| crystal | space group | functional | remark | result |
|---|---|---|---|---|
| TaNbCl8 | #89 | GGA-PBEsol | doubtful | unit cell volume 282.7 Å³; number of formula units Z 1; volume per atom 28.27 Å³ |
| InNbO4 | #63 | DFT-LDA | - | unit cell volume 338.0 Å³; number of atoms in the cell 24 |